At the PBEsol level, Pd3Zn [Pm-3m, #221] (-1.5% isotropic strain within the (001) plane) shows a lowest optical phonon at the zone centre (negative if imaginary) of 137.7 cm⁻¹.